Calculated properties

Calculations on NaDyP$_2$S$_6$ (P-1) with DFT (r2SCAN) (remark: 4f levels left out) yield an energy above the convex hull of 0.0 meV/atom and a volumetric mass density of 3.23 g cm⁻³.
With MACE-MPA-0 (machine-learned potential), we obtain for ordered NbHfGe$_{0.5}$Si$_{0.5}$ (P4mm) a softest optical mode frequency at q = 0 (negative if unstable) of 78.33 cm⁻¹.
With DFT (r2SCAN), we obtain for LaAu$_4$Ge (Cmcm) a spectral width of the indefinite-permittivity range of 0.00 eV and an absorptive part ε$_2$ of the interband dielectric function averaged from 800 to 2500 nm of 44.
With r2SCAN+rVV10, we obtain for non-crystalline Sb–Te–Se (18 at.% Sb, 31 at.% Te and 51 at.% Se) a gravimetric density of 5.246 g cm⁻³, a Young modulus of 18.122 GPa, an average bond length of 2.650 Å and an energy of formation from the elements of -0.022 eV atom⁻¹.
With r2SCAN with spin–orbit coupling, we obtain for FeNi3B2 (Fmm2) a magnetocrystalline anisotropy coefficient of 0.40 MJ/m³, an E$_{MAE}$ of 0.13 meV per magnetic atom, a magnetic anisotropy field H$_K$ of 1.5 T, a hardness parameter κ of 1.05, a theoretical limit of the magnetic energy product (BH)_max of 92 kJ/m³ and a total spin magnetisation (μ₀M_spin) of 0.68 T.
With MACE-MPA-0 (machine-learned potential), we obtain for Cd$_4$SnTe$_5$ (I4/mmm) a softest optical mode frequency at q = 0 (negative if unstable) of 23.43 cm⁻¹.
Calculations on TlRbSn$_2$O$_3$ (R-3m) (at the lattice parameters of CsRbSn$_2$O$_3$) with DFT (r2SCAN) yield a median optical excitation energy of 4.130 eV.
Calculations on Hf(AsO$_4$)F (C2/m) with DFT (r2SCAN) yield a valence band edge slope dE_v/dT at 300 K with fixed lattice parameters of 0.95 meV/K, a VBM ZPR (fixed lattice) of 471 meV and a valence band edge shift at 300 K (fixed lattice) of 656 meV.
Calculations on a vanadium-for-Mg substitution in ordered Mg$_{0.25}$Zn$_{0.75}$S (I-42m) with r2SCAN with HSE06 band edges yield a zero-phonon line for hole capture in charge state 0 of 2.12 eV, a relaxation energy for hole capture in charge state 0 of 0.55 eV, a mean phonon energy E$_{ph}$ for capture of a hole by the 0 charge state of 33 meV, a Huang–Rhys factor S (lower bound, hole capture, q = 0) of 16.7, a classical activation energy for non-radiative capture of a hole by the defect with charge 0 of 1.14 eV and a PL peak position for radiative hole capture by the 0 charge state of 1.58 eV.
With r2SCAN+U, we obtain for ZnScCrO$_4$ (Imma) a Sc quadrupolar coupling constant C$_Q$ (absolute value) of 11.2 MHz, a max. NQR freq. (Sc) of 2.24 MHz, an electric field gradient (EFG) V$_{zz}$ at chromium nuclei of -1.18 ×10²¹ V/m², an EFG asymmetry (Cr) of 0.09, a Cr quadrupolar coupling constant C$_Q$ (absolute value) of 4.27 MHz and a max. NQR freq. (Cr) of 2.14 MHz.
With r2SCAN+rVV10 and r2SCAN, we obtain for Ba2Ag2AsP (P-6m2) an electron–LO-phonon coupling constant α$_e$ of 0.801, an electron polaron binding energy of 18 meV, an electron polaron effective mass of 0.54 m_e, a Fröhlich polaron coupling constant for holes of 0.494, a h⁺ polaron binding energy of 11 meV and a m$_{pol}$ (holes) of 0.21 m_e.
Calculations on ordered Ba$_{0.5}$Sr$_{0.5}$Ni$_2$V$_2$O$_8$ (I-4c2) with r2SCAN+U yield an average volume per atom of 12.1 Å3/atom.
With DFT (r2SCAN), we obtain for Ba2GdNbO6 (Fm-3m) a T$_C$ of 0.98 K, a T$_{MF}$ of 1.2 K, a θ$_{CW}$ of 1.2 K, a magnon bandwidth of 0.13 meV, a magnon stiffness of 0.52 meV Å² and an exchange stiffness parameter of 0.01 pJ/m.
Calculations on Cs2Al2N2S (C2/m) with PET-OMAD-S (machine-learned potential) (remark: without LO-TO splitting) yield a highest phonon wavenumber at q = 0 (without LO–TO splitting) of 697 cm⁻¹.
With DFT (r2SCAN), we obtain for Sc$_3$PdGe$_3$ (C2/m) a 3d-projected electron count per Sc site in the occupied bands of 1.9, an E$_F$-referenced center of mass of the occupied Sc 3d partial DOS of -1.92 eV, a 4d-projected electron count per Pd site in the occupied bands of 9.3, an E$_F$-referenced center of mass of the occupied Pd 4d partial DOS of -3.90 eV, a 4s-projected electron count per Ge site in the occupied bands of 1.4 and an E$_F$-referenced center of mass of the occupied Ge 4s partial DOS of -9.05 eV.
With r2SCAN shifted to the HSE06 gap, we obtain for BaMg$_2$CrH$_8$ (P-3m1) a calculated offset of the absorption onset above the band gap of 0.25 eV, a threshold energy for direct absorption of 10 per micrometer of 1.53 eV and an ideal PCE at 0.5 μm absorber thickness (direct transitions only) of 24.2 %.
With r2SCAN+rVV10, we obtain for Cs$_3$Tm$_2$BiTe$_6$ (C2/m) an energy offset between the first and second valence bands of 0.00 eV.
Calculations on Hf$_4$GaC$_3$ (P6$_3$/mmc) with DFT (r2SCAN) (remark: metallic, and in good metals electrons carry most of the heat) yield a ratio of bulk to shear moduli (K/G) of 1.27, a v$_l$ of 5.64 km s⁻¹, a transverse elastic wave velocity v$_t$ of 3.49 km s⁻¹, an average sound velocity of 3.85 km s⁻¹, a T$_{Debye}$ of 471 K and a glass limit of κ$_{lat}$ of 1.2 W/(m·K).
With DD-r2SCANH with spin-orbit coupling, we obtain for ullmannite-type BiIrSe a lowest direct band-to-band transition energy minus band gap in DD-r2SCANH of 0.44 eV.
With hybrid DFT (HSE06), we obtain for Ca7Sn16TcO32 (Cm) a calculated band-gap energy of 2.44 eV.
Calculations on Cs$_2$AgCuBr$_6$ (I4/mmm) (+2% (001) biaxial strain) with vdW-DF-cx yield a calculated band-gap energy of 0.00 eV.
With r2SCAN+rVV10, we obtain for Bi$_2$Sn$_2$Te$_5$ (P-3m1) a vibrational Helmholtz energy A$_{vib}$ at 50 K of 14 meV/atom, a vibrational Helmholtz energy A$_{vib}$ at 100 K of 4 meV/atom, a vibrational Helmholtz energy A$_{vib}$ at 200 K of -30 meV/atom, a vibrational Helmholtz energy A$_{vib}$ at 298 K of -76 meV/atom, a vibrational Helmholtz energy A$_{vib}$ at 600 K of -262 meV/atom and a vibrational Helmholtz energy A$_{vib}$ at 1000 K of -569 meV/atom.
Calculations on Hf(P2S6)2 (I41/a) with DFT (r2SCAN) yield a P–S nearest-neighbor distance of 1.99 Å and a Hf–S nearest-neighbor distance of 2.66 Å.
Calculations on Li$_2$PbS$_3$ (Imm2) (at the lattice parameters of Li$_2$SnS$_3$) with DFT (LDA) yield a calculated band-gap energy of 0.85 eV.